Computed values

We ran r2SCAN on AgBi$_6$O$_{20}$P$_4$ (space group P$\bar{1}$) and found that its single-crystal elastic constant C45 is 9.8 GPa, its single-crystal elastic constant C46 is 3.3 GPa and its single-crystal elastic constant C56 is 9.9 GPa.
We ran r²SCAN and r²SCAN+rVV10 on AgClO4Pb4 (space group P4/n) and found that its static dielectric constant ε$_0$ is 12.4.